r²SCAN+rVV10 predicts that the 237Np Mössbauer spectrum of SrNpAs2 in R-3m has an isomer shift against NpAl2 (Np) of 5 mm/s.